First-principles data

formula  symmetry  functional  result
CsTiGeI6  C2, No. 5  r²SCAN+U+rVV10  sizes of spin moments (with spin-orbit coupling, Ti) 0.97 μB; net spin moment (with spin-orbit coupling) 1.00 μB per formula unit
Ni4SnSe8  F-43m, No. 216  r2SCAN  sizes of spin moments (with spin-orbit coupling, Ni) 0.66 μB
Ra2CoNbO6  I4/mmm  r²SCAN+U  sizes of spin moments (with spin-orbit coupling, Co) 2.92 μB
UOAt  P4/nmm  r²SCAN+rVV10  sizes of spin moments (with spin-orbit coupling, U) 2.24 μB; net spin moment (with spin-orbit coupling) 2.89 μB per formula unit
CrPaS4  C2/c, No. 15  r2SCAN  sizes of spin moments (with spin-orbit coupling, Cr) 2.68 μB; net spin moment (with spin-orbit coupling) 3.00 μB per formula unit
Fe2IrPt6  Fmmm, No. 69  r2SCAN  sizes of spin moments (with spin-orbit coupling, Fe) 3.45 μB
Fr2MnBr5  I4mm, No. 107  r²SCAN+U+rVV10  sizes of spin moments (with spin-orbit coupling, Mn) 3.98 μB; net spin moment (with spin-orbit coupling) 4.01 μB per formula unit
GdSbAt6  C2, No. 5  r²SCAN+rVV10  sizes of spin moments (with spin-orbit coupling, Gd) 7.00 μB; net spin moment (with spin-orbit coupling) 6.99 μB per formula unit
MnUF6·3H2O  C2/c, No. 15  r²SCAN+U  sizes of spin moments (with spin-orbit coupling, Mn) 4.23 μB; sizes of spin moments (with spin-orbit coupling, U) 1.61 μB; net spin moment (with spin-orbit coupling) 6.90 μB per formula unit
Ti3PdPt2ZnIn2  Amm2, No. 38  r2SCAN  sizes of spin moments (with spin-orbit coupling, Ti) 0.53 μB
EuNiIO6  P312, No. 149  r2SCAN  sizes of spin moments (with spin-orbit coupling, Eu) 6.09 μB; sizes of spin moments (with spin-orbit coupling, Ni) 1.51 μB; net spin moment (with spin-orbit coupling) 7.97 μB per formula unit
CsPu3O9  P-1, No. 2  r²SCAN+U  sizes of spin moments (with spin-orbit coupling, O) 0.11 μB; net spin moment (with spin-orbit coupling) 6.63 μB per formula unit
AmGe2VO7  C2, No. 5  r²SCAN+U  sizes of spin moments (with spin-orbit coupling, Am) 5.22 μB; sizes of spin moments (with spin-orbit coupling, V) 1.54 μB; net spin moment (with spin-orbit coupling) 7.83 μB per formula unit
AcPuSe2  R-3m  r²SCAN+rVV10  sizes of spin moments (with spin-orbit coupling, Pu) 4.98 μB; net spin moment (with spin-orbit coupling) 5.56 μB per formula unit
CsNaSbCl6  P312, No. 149  r²SCAN+rVV10  sizes of spin moments (with spin-orbit coupling, Sb) 0.19 μB
LiPuO2(PO4)  P-1, No. 2  r²SCAN+U  sizes of spin moments (with spin-orbit coupling, Pu) 1.51 μB; net spin moment (with spin-orbit coupling) 1.86 μB per formula unit